Simulation summary

LiAuI4 [P21/c] by r²SCAN+rVV10 => unit cell volume (Z = 2) 398.5 Å³
ordered Zr₀.₅Hf₀.₅O₂ [I4₁/a] by PET-OMat-S (machine-learned potential) => unit cell volume (24 atoms) 273.6 Å³
TlY₂ [P6₃/mmc] by r²SCAN => unit cell volume (Z = 2) 170.0 Å³
CaFe4O6 [Cmcm] by r²SCAN+U => unit cell volume 467.3 Å³, number of formula units Z 4
GeSe₄Zn₂ [I4̄2m] by r²SCAN => unit cell volume (Z = 2) 343.4 Å³
Ba₂IrNZn [P4/mmm] by HSE => unit cell volume 126.8 Å³, number of atoms in the cell 5, volume per atom 25.35 Å³
AlCu [P4/mmm] by PBEsol+D3(BJ) => unit cell volume 25.00 Å³, number of atoms in the cell 2
Ir7In [Fm-3m] by PET-MAD-S 1.6 (machine-learned potential) => unit cell volume 470.6 Å³, number of formula units Z 4, volume per atom 14.71 Å³
ordered Mg₁.₅Zn₀.₅Pd [P4/mmm] by r²SCAN => unit cell volume 97.26 Å³, number of atoms in the cell 6
Li2TaPO6 [R-3] by MACE-MPA-0+D3(BJ) (machine-learned potential) => unit cell volume (hexagonal axes) 270.2 Å³, number of atoms in the cell 30
Ba₅Nb₂O₁₀ [Cmc2₁] by r²SCAN => unit cell volume 1166 Å³, number of atoms in the cell 68
Ni₂RhTi [P4/mmm] by r²SCAN => unit cell volume (4 atoms) 49.32 Å³